DFT results

Formula  Space group  Method  SOC-corrected formation energy [eV per atom]  N(EF) with SOC [per eV per atom]
Rb2Cm3O6  C2/m  DFT-r2SCAN  -2.788  0.75